Experimentally, Sr2CuO2Cl2 (I4/mmm) has an ordered moment of 0.34 μB (K2NiF4 type, single crystal, for Cu, 10 K, neutron diffraction). When Sr2CuO2Cl2 [I4/mmm] is calculated with PBE+D3, the spin contribution to the Cu magnetic moment is 0.00 μB.
We ran LDA on monoclinic Br1 Cs1 H2 Sn1 [Cm] and found that its formation energy from the elements is -0.61 eV/atom.